Computed values

| formula | symmetry | theory | remark | total spin moment [μB per formula unit] |
|---|---|---|---|---|
| rutile vanadium dioxide | - | GGA-PBE | - | 0.99 |
| CrGaSe3 (chromium gallium selenide) | P2_1/m | r2SCAN+rVV10 | other calculations of this phase find no net moment | 3.0 |
| Ga2GeO5 | P-6 | r2SCAN meta-GGA | - | 0.00 |
| OsMn2Al3 intermetallic | P4/mmm | PBEsol+SOC | another spin order may be lower | 4.25 |
| MgMnFeTaO6 | R3 | r2SCAN+U | - | 0.00 |
| K3Ag(CN)3 | P-1 | r2SCAN meta-GGA | - | 0.00 |
| L12 MnZn3 | Pm-3m | HSE06 hybrid DFT | not the ground state | 3.72 |
| FeRh4Ga5 intermetallic | P4/mmm | r2SCAN meta-GGA | - | 0.00 |
| cesium peroxide | Immm | r2SCAN meta-GGA | - | 0.00 |
| Cs2Ba5Nb6O21 (cesium barium niobium oxide) | R-3m | r2SCAN meta-GGA | - | 0.00 |
| bismuth iron chromium oxide | Pc | r2SCAN+U | - | 2.0 |
| mawsonite (Cu6Fe2SnS8) | - | TM | not the ground state | 6.09 |
| MoTeSe | P-6m2 | r2SCAN+rVV10 | - | 0.00 |
| La12Sb3AsO28 | C2/m | r2SCANh | - | 0.00 |
| FrUTaO6 (francium uranium tantalum oxide) | P2_1 | GGA-PBEsol | - | 0.00 |
| IrNi3Cu4 | Cmm2 | optB88-vdW | another spin order may be lower | 0.87 |
| double perovskite Sr2CuOsO6 | - | r2SCAN+D3(BJ)-ATM | - | 2.43 |
| Gd3Pt intermetallic | Pnma | r2SCAN meta-GGA | the magnetic order is undecided | 23.81 |
| Ga4SnGeS2 | I-4 | r2SCAN meta-GGA | - | 0.00 |
| ScVF7 (scandium vanadium fluoride) | Cmcm | r2SCAN+U | - | 0.00 |
| thortveitite-type zinc pyrovanadate | - | GGA-PBEsol | - | 0.00 |
| Re2Pt2Se5Te3 | P3m1 | HSE06 hybrid DFT | another spin order may be lower | 4.98 |
| PbCo(SO4)2 | C2/m | r2SCAN+U | - | 0.00 |
| BaNi4F12 | I4/mmm | r2SCAN meta-GGA | - | 0.00 |
| Na2Zn2Al7P9 (sodium zinc aluminum phosphide) | P3m1 | r2SCAN+rVV10 | - | 0.00 |
| BaMg2Cu2 intermetallic | C2/m | r2SCAN meta-GGA | - | 0.00 |
| Tl3PuF7 (thallium plutonium fluoride) | Cm | r2SCAN meta-GGA | - | 4.00 |
| Tb3Dy2Te6 (terbium dysprosium telluride) | C2/m | r2SCAN+rVV10 | 4f moments left out | 0.00 |
| C4H12Br2CuN20 | P4nc | DFT-LDA | another spin order may be lower | 1.00 |
| BaMnSb | P4/nmm | optB88-vdW | not the ground state | 3.95 |
| GeTeSe | P2_1/m | vdW-DF-cx | - | 0.00 |
| Ba5Bi3F (barium bismuth fluoride) | I4/mcm | r2SCAN+rVV10 | - | 0.00 |